Simulation summary

At the r²SCAN+rVV10 level, amorphous bismuth titanium niobium oxide (Ti/(Bi+Ti+Nb) = 0.31, Nb/(Bi+Ti+Nb) = 0.2) (remark: a learned potential made the glass) shows a vibrational entropy S_vib at 300 K of 2.78 k_B per atom and a zero-point vibrational energy (ZPVE) of 62.4 meV/atom. At the r²SCAN level, Tl2Pb2OsO6 (space group C2/m) shows an energy above the ground-state hull of 75 meV/atom, an atomization energy per atom of 4.20 eV/atom, an electronic density of states at the Fermi level N(EF) of 0.18 per eV per atom, a γ_bare of 4.7 mJ/(mol K²), a volumetric mass density of 9.19 g/cm³ and a formation energy per atom including spin-orbit coupling of -0.952 eV/atom. At the r²SCAN level, Ni5Sb2 with Au substituted for 6 of the 20 Ni atoms (remark: it fails the test of stability) shows a relative volume of formation of -14.78 %, an enthalpy of formation from the elements of -0.0446 eV/atom and a ΔE vs. competing phases of 0.1012 eV/atom. According to r²SCAN, In1 Sc2 Y1 (space group No. 71) has an energy above the ground-state hull of 81 meV/atom, an atomization energy per atom of 3.94 eV/atom, an electronic density of states at the Fermi level N(EF) of 0.92 per eV per atom, a γ_bare of 8.64 mJ/(mol K²) and a volumetric mass density of 4.70 g/cm³. According to PBEsol+DMFT, As2 Ni1 Pd1 Y2 (space group No. 26) has an electronic specific-heat coefficient γ of 4.092 mJ/(mol K²). According to r²SCAN, Li1 Pt1 Rh1 Si1 (space group No. 216) has an energy above the ground-state hull of 0.0 meV/atom, an atomization energy per atom of 5.20 eV/atom, an electronic density of states at the Fermi level N(EF) of 0.34 per eV per atom, a γ_bare of 3.20 mJ/(mol K²), a volumetric mass density of 11.27 g/cm³ and a formation energy per atom including spin-orbit coupling of -0.844 eV/atom. According to r²SCAN, B2 Mo1 Zr2 (space group No. 127) has an energy above the ground-state hull of 70 meV/atom, an atomization energy per atom of 6.49 eV/atom, an electronic density of states at the Fermi level N(EF) of 0.52 per eV per atom, a γ_bare of 6.15 mJ/(mol K²) and a volumetric mass density of 7.25 g/cm³. At the r²SCAN level, Ta5 Tc3 (space group No. 123) shows an energy above the ground-state hull of 0.0 meV/atom, an atomization energy per atom of 7.80 eV/atom, an electronic density of states at the Fermi level N(EF) of 0.29 per eV per atom, a γ_bare of 5.52 mJ/(mol K²), a volumetric mass density of 15.11 g/cm³ and a formation energy per atom including spin-orbit coupling of -0.493 eV/atom. At the r²SCAN+rVV10 level, PdV2Se6 (space group C2/m) shows an energy above the ground-state hull of 51 meV/atom, an atomization energy per atom of 4.02 eV/atom, an electronic density of states at the Fermi level N(EF) of 0.25 per eV per atom, a γ_bare of 5.31 mJ/(mol K²) and a volumetric mass density of 6.21 g/cm³. According to r²SCAN, Zr5TiIn4 (space group P4/mmm) has an energy above the ground-state hull of 39 meV/atom, an atomization energy per atom of 4.61 eV/atom, an electronic density of states at the Fermi level N(EF) of 0.87 per eV per atom, a γ_bare of 20.5 mJ/(mol K²) and a volumetric mass density of 7.36 g/cm³. At the r²SCAN+rVV10 level, zinc blende indium(III) antimonide (InSb) (space group No. 216) shows a vibrational contribution to the entropy at 50 K of 17.2 J/(mol K), a vibrational contribution to the entropy at 100 K of 38.6 J/(mol K), a vibrational contribution to the entropy at 200 K of 68.4 J/(mol K), a vibrational contribution to the entropy at 298 K of 87.4 J/(mol K), a vibrational contribution to the entropy at 600 K of 121.6 J/(mol K) and a vibrational contribution to the entropy at 1000 K of 147.0 J/(mol K). Experiment gives it a standard entropy of 86.2 J/(mol K) (298.15 K). At the PBEsol+DMFT level, Al3 Fe1 Ir2 (space group No. 123) shows an electronic specific-heat coefficient γ of 7.200 mJ/(mol K²). At the PBEsol+DMFT level, Co3 Rh5 (space group No. 123) shows an electronic specific-heat coefficient γ of 66.792 mJ/(mol K²). At the r²SCAN+rVV10 level, Ag1 S4 Te2 (space group No. 12) shows an energy above the ground-state hull of 133 meV/atom, an atomization energy per atom of 2.83 eV/atom, an electronic density of states at the Fermi level N(EF) of 0.03 per eV per atom, a γ_bare of 0.49 mJ/(mol K²), a volumetric mass density of 4.48 g/cm³ and a formation energy per atom including spin-orbit coupling of 0.101 eV/atom. According to r²SCAN, NiCr3(SO4)6 (space group R3) has an energy above the ground-state hull of 10 meV/atom, an atomization energy per atom of 4.58 eV/atom, an electronic density of states at the Fermi level N(EF) of 0.33 per eV per atom, a γ_bare of 26.5 mJ/(mol K²) and a volumetric mass density of 3.13 g/cm³. According to r²SCAN, Ca2Pd6Bi (space group C2/m) has an energy above the ground-state hull of 46 meV/atom, an atomization energy per atom of 3.97 eV/atom, an electronic density of states at the Fermi level N(EF) of 0.48 per eV per atom, a γ_bare of 10.08 mJ/(mol K²), a volumetric mass density of 8.69 g/cm³ and a formation energy per atom including spin-orbit coupling of -0.504 eV/atom. According to r²SCAN, Sc5RuZn4 (space group P4/mmm) has an energy above the ground-state hull of 3 meV/atom, an atomization energy per atom of 3.70 eV/atom, an electronic density of states at the Fermi level N(EF) of 0.63 per eV per atom, a γ_bare of 14.7 mJ/(mol K²) and a volumetric mass density of 5.40 g/cm³. At the GGA-PBEsol level, Al4 As2 Ga1 Sb3 (space group No. 119) shows a frequency of the lowest Γ-point optical mode (negative values denote imaginary frequencies) of 49.05 cm-1, a linear CTE α_avg (300 K) of 3.539 ppm/°C, a mean Gruneisen parameter ⟨γ⟩ (300 K) of 0.441, a heat capacity at 300 K under constant pressure of 227.8 J/(mol K) and a standard entropy at 298.15 K of 332.3 J/(mol K). According to PBEsol+DMFT, MnB4 (manganese tetraboride) (space group No. 58) has an electronic specific-heat coefficient γ of 8.890 mJ/(mol K²). At the PBEsol+DMFT level, Cu1 S2 Zn1 (space group No. 156) shows an electronic specific-heat coefficient γ of 5.044 mJ/(mol K²). At the r²SCAN+rVV10 level, Au1 Ba2 Bi4 Pt3 (space group No. 115) shows an energy above the ground-state hull of 18 meV/atom, an atomization energy per atom of 4.34 eV/atom, an electronic density of states at the Fermi level N(EF) of 0.47 per eV per atom, a γ_bare of 11.0 mJ/(mol K²), a volumetric mass density of 11.85 g/cm³ and a formation energy per atom including spin-orbit coupling of -0.582 eV/atom. According to PET-OMAD-S (machine-learned potential), ordered W0.375Mo0.625 (space group No. 229) has a frequency of the lowest Γ-point optical mode (negative values denote imaginary frequencies) of 129.7 cm-1, a linear CTE α_avg (300 K) of 5.369 ppm/°C, a mean Gruneisen parameter ⟨γ⟩ (300 K) of 1.757, a heat capacity at 300 K under constant pressure of 23.58 J/(mol K) and a standard entropy at 298.15 K of 30.66 J/(mol K). At the PBEsol+DMFT level, the (100) Nd1 Rh1 Si3 surface (space group No. 107) (thickness t = 4.2 Å) shows an electronic specific-heat coefficient γ of 11.960 mJ/(mol K²). At the r²SCAN+rVV10 level, Cl1 H1 I1 La1 (space group No. 186) shows a vibrational contribution to the entropy at 50 K of 18.8 J/(mol K), a vibrational contribution to the entropy at 100 K of 50.0 J/(mol K), a vibrational contribution to the entropy at 200 K of 94.8 J/(mol K), a vibrational contribution to the entropy at 298 K of 124.4 J/(mol K), a vibrational contribution to the entropy at 600 K of 184.0 J/(mol K) and a vibrational contribution to the entropy at 1000 K of 232.0 J/(mol K). According to r²SCAN+rVV10, ordered GeTe0.5Se0.5 (space group No. 26) has a CV at 50 K of 24.4 J/(mol K), a CV at 100 K of 40.0 J/(mol K), a CV at 200 K of 47.0 J/(mol K), a CV at 298 K of 48.6 J/(mol K), a CV at 600 K of 49.6 J/(mol K) and a CV at 1000 K of 49.8 J/(mol K). According to r²SCAN, CrNi2Ru (space group Pmmn) has an energy above the ground-state hull of 54 meV/atom, an atomization energy per atom of 4.72 eV/atom, an electronic density of states at the Fermi level N(EF) of 1.00 per eV per atom, a γ_bare of 9.44 mJ/(mol K²) and a volumetric mass density of 9.54 g/cm³. At the r²SCAN level, Cu3 Rh2 Sc4 (space group No. 12) shows an energy above the ground-state hull of 101 meV/atom, an atomization energy per atom of 4.82 eV/atom, an electronic density of states at the Fermi level N(EF) of 0.54 per eV per atom, a γ_bare of 11.43 mJ/(mol K²) and a volumetric mass density of 6.54 g/cm³. According to r²SCAN, AgIn with Au on 1 of 10 Ag sites (remark: it fails the test of stability) has a relative volume of formation of -4.50 %, an enthalpy of formation from the elements of -0.0105 eV/atom and a ΔE vs. competing phases of 0.079 eV/atom. According to PBEsol+DMFT, Au1 Ni1 (space group No. 166) has an electronic specific-heat coefficient γ of 23.26 mJ/(mol K²). According to r²SCAN, CePtIn (space group P-62m) has an energy above the ground-state hull of 0.0 meV/atom, an atomization energy per atom of 5.08 eV/atom, an electronic density of states at the Fermi level N(EF) of 1.35 per eV per atom, a γ_bare of 9.57 mJ/(mol K²), a volumetric mass density of 10.75 g/cm³ and a formation energy per atom including spin-orbit coupling of -1.049 eV/atom. In the lab, it shows a Sommerfeld coefficient of 699 mJ/(mol K²). At the PBEsol+DMFT level, Co2 Hf2 In1 Ir2 Pb1 (space group No. 115) (at the lattice parameters of Hf2Ir2Co2InGa) shows an electronic specific-heat coefficient γ of 24.632 mJ/(mol K²). According to r²SCAN, LaPdGeSi2 (space group I4mm) has an energy above the ground-state hull of 37 meV/atom, an atomization energy per atom of 4.95 eV/atom, an electronic density of states at the Fermi level N(EF) of 0.23 per eV per atom, a γ_bare of 2.65 mJ/(mol K²) and a volumetric mass density of 6.51 g/cm³.